Calculated properties

Task: estimate the r²SCAN and r²SCAN+rVV10 result for cubic Cd3BeTe4 (cadmium beryllium telluride) (space group P-43m, No. 215) (remark: signs depend on the cell's orientation).
Answer: ions' part of the Pockels coefficient (r41) -0.82 pm/V

Q: What does r2SCAN give for orthorhombic Li5NBr2 (space group Immm, No. 71)?
A: The energy above hull is 0.0 meV/atom, the cohesive energy is 3.04 eV/atom and the density is 2.52 g/cm³.

Task: estimate the r2SCAN result for a (112) slab of tetragonal LaNiCuSi2 (lanthanum nickel copper silicide) (space group P4/nmm, No. 129) (terminated by Ni over Si).
Answer: tensile surface stress averaged over directions 0.5 N/m

Q: What does vdW-DF2 give for CaTiSiO5 (space group C2/c)?
A: The calculated band gap is 2.80 eV.